{"formula": "rhombohedral Au4 Ca2 Sr1 Y1", "sg": "R-3m", "xc": "r2SCAN meta-GGA", "interband contribution to ε2 at 0.5 eV": 91, "interband contribution to ε2 at 0.75 eV": 32, "interband contribution to ε2 at 1 eV": 14, "interband contribution to ε2 at 1.25 eV": 8.7, "interband contribution to ε2 at 1.5 eV": 5.0, "interband contribution to ε2 at 2 eV": 4.0}